CdTl2Ca3 (P-3m1) / DFT-PBEsol / formation energy: -0.46 eV per atom
MoScN2 (P63/mmc) / DFT (r2SCAN) / formation energy: -1.23 eV per atom
Al2CuPt (P2/m) / PET-OMAD-S (machine-learned potential) / formation energy: -0.50 eV per atom
MnTiN2 (P4/mmm) / DFT (r2SCAN) / formation energy: -1.27 eV per atom
Mn2NaHO2 (Cc) / DFT (r2SCAN) / formation energy: -1.37 eV per atom
CoV3Zr2 (P63/mmc) / DFT-PBE / formation energy: -0.14 eV per atom
AuTlF2 (I4/mcm) / hybrid DFT (HSE06) / formation energy: -1.16 eV per atom
BiNa2Cs (Pmmn) / r2SCAN+rVV10 / formation energy: -0.51 eV per atom
La3CdO (Pm-3m) / DFT (r2SCAN) / formation energy: -1.43 eV per atom
shannonite (Pb2O4C) / DFT (r2SCAN) / formation energy: -1.44 eV per atom [measured: formation enthalpy = -920.5 kJ/mol (298 K)]
SnTiF8 (P2/c) / r2SCAN+rVV10 / formation energy: -3.11 eV per atom
LiKO (P63/mmc) / hybrid DFT (HSE06) / formation energy: -1.34 eV per atom
Ta2Te (P4/nmm) / r2SCAN+rVV10 / formation energy: -0.26 eV per atom
Li2ZnSiO4 (C2221) / DFT (r2SCAN) / formation energy: -2.48 eV per atom
AlGa2NAs2 (I-4m2) / DFT-PBE / formation energy: -0.17 eV per atom
MgLaAsI2 (P2/m) / r2SCAN+rVV10 / formation energy: -1.39 eV per atom
RuSb (P6/mmm) / DFT (r2SCAN) / formation energy: 0.04 eV per atom
BeLiPO4 (Pna21) / DFT (r2SCAN) / formation energy: -2.69 eV per atom
Y2AsTe2S (P-3m1) / DFT (r2SCAN) / formation energy: -1.05 eV per atom
ferroelectric RbH2PO4 / hybrid DFT (HSE06) / formation energy: -1.91 eV per atom [measured: RbH2PO4 (I-42d): formation enthalpy = -1562.9 kJ/mol (298 K)]
GaIrBaGe2 (Imm2) / DFT (r2SCAN) / formation energy: -0.55 eV per atom
Au2MgY (Fm-3m) / DFT-PBE / formation energy: -0.79 eV per atom
Bi25O24Cl27 (Cm) / r2SCAN+rVV10 / formation energy: -1.48 eV per atom
AuK5As2 (P63/mmc) / DFT-PBE / formation energy: -0.45 eV per atom